Calculated properties

When ilmenite-type magnesium titanium trioxide is calculated with WC, the unit-cell volume (hexagonal axes, 30 atoms) is 309.5 Å³.
We ran DFT (PBEsol) on In5GaP4As2 in Cm and found that its unit-cell volume (Z = 2) is 608.7 Å³.
When LaCuGa$_2$Al$_4$ in P4/mmm is calculated with r2SCAN meta-GGA, the unit-cell volume is 147.9 Å³, the number of formula units Z is 1 and the volume per atom is 18.49 Å³.
We ran r2SCAN meta-GGA on CoIr$_2$ in P$\bar{6}$2m and found that its unit-cell volume (9 atoms) is 118.5 Å³.
When CsLaCdS3 in Cmcm is calculated with DFT-LDA, the unit-cell volume is 685.7 Å³ and the number of formula units Z is 4.
We ran r2SCAN meta-GGA on ThSn$_4$Sb$_5$ in R$\bar{3}$m and found that its unit-cell volume (hexagonal axes, Z = 3) is 912.6 Å³.
We ran PET-OMat-S (machine-learned potential) on WPt$_3$ in I4/mmm and found that its unit-cell volume (Z = 2) is 123.9 Å³ and its volume per atom is 15.48 Å³.
We ran DFT (PBE) on WMoO6 in P4mm and found that its unit-cell volume is 115.1 Å³ and its number of formula units Z is 1.
We ran r2SCAN meta-GGA on GaHf$_6$N$_3$ in P2$_1$/m and found that its unit-cell volume is 305.8 Å³ and its number of atoms in the cell is 20.
We ran r2SCAN meta-GGA on Y2NiCu3Ge4 in P-4m2 and found that its unit-cell volume is 165.5 Å³, its number of formula units Z is 1 and its volume per atom is 16.55 Å³.
We ran r2SCANh on Mn$_2$ZnAs$_2$ in P$\bar{3}$m1 and found that its unit-cell volume (Z = 1) is 99.80 Å³.
When BaCuP in P6$_3$/mmc is calculated with PET-OMat-S (machine-learned potential), the unit-cell volume (Z = 2) is 142.4 Å³.
We ran r2SCAN meta-GGA on Ti$_7$B$_{10}$C$_2$ in P$\bar{6}$m2 and found that its unit-cell volume is 168.5 Å³, its number of formula units Z is 1 and its volume per atom is 8.870 Å³.
We ran DFT (PBEsol) on ordered GaP$_{0.8}$Sb$_{0.2}$ in I$\bar{4}$m2 and found that its unit-cell volume is 431.9 Å³ and its number of atoms in the cell is 20.
We ran DFT (PBEsol) on ZnZrTa in Cmme and found that its unit-cell volume (Z = 4) is 212.7 Å³ and its volume per atom is 17.73 Å³.
When Ta$_2$MoCo$_9$ in R$\bar{3}$m is calculated with PET-OMat-S (machine-learned potential), the unit-cell volume (hexagonal axes) is 425.8 Å³ and the number of formula units Z is 3.
We ran PET-OMat-S (machine-learned potential) on GdRhGa in P$\bar{6}$2m and found that its unit-cell volume (9 atoms) is 176.8 Å³ and its volume per atom is 19.65 Å³.
We ran DFT (PBEsol) on ZrNbCN in P4/mmm and found that its unit-cell volume (4 atoms) is 45.74 Å³.
We ran SevenNet-l3i5 (machine-learned potential) on SnSi$_4$C$_5$ in P3m1 and found that its unit-cell volume is 116.0 Å³ and its number of formula units Z is 1.
We ran vdW-DF2 on Cs$_3$SO$_4$Cl in P$\bar{4}$3m and found that its unit-cell volume (9 atoms) is 249.6 Å³.
When Na4PtO4 in C2/m is calculated with r2SCAN meta-GGA, the unit-cell volume is 239.4 Å³ and the number of formula units Z is 2.
We ran DFT (PBEsol) on hexagonal SrNiO3 in P63/mmc and found that its unit-cell volume is 116.8 Å³, its number of formula units Z is 2 and its volume per atom is 11.68 Å³.
When MnPt5Sb in P4/mmm is calculated with DFT-LDA, the unit-cell volume (Z = 1) is 113.0 Å³.
When ordered Mg$_{0.25}$Hg$_{0.25}$Zn$_{0.5}$S$_{0.75}$Se$_{0.25}$ in Cm is calculated with PET-OMat-S (machine-learned potential), the unit-cell volume (16 atoms) is 374.3 Å³.
When BaHAt in P4/nmm is calculated with r2SCAN+rVV10, the unit-cell volume is 180.2 Å³, the number of formula units Z is 2 and the volume per atom is 30.04 Å³.
When GeCo in Pm-3m is calculated with PW91, the unit-cell volume (2 atoms) is 25.19 Å³.
We ran vdW-DF2 on C16H2Br2F10N4 in P-1 and found that its unit-cell volume is 427.0 Å³ and its number of formula units Z is 1.
We ran PBE+U on gadolinium ferrite perovskite and found that its unit-cell volume is 237.0 Å³ and its number of formula units Z is 4.
We ran r2SCAN meta-GGA on Hf$_2$RhGe in P2$_1$/m and found that its unit-cell volume is 146.9 Å³ and its number of formula units Z is 2.
We ran r2SCAN meta-GGA on CrIr$_3$Ru$_2$ in Amm2 and found that its unit-cell volume (12 atoms) is 162.6 Å³ and its volume per atom is 13.55 Å³.
When CoNi$_5$Si$_3$ in I$\bar{4}$m2 is calculated with r2SCAN meta-GGA, the unit-cell volume (18 atoms) is 216.8 Å³.
We ran HSEsol+SOC on Ni$_7$PdCu$_4$Sn$_4$ in Pmmm and found that its unit-cell volume (16 atoms) is 206.8 Å³.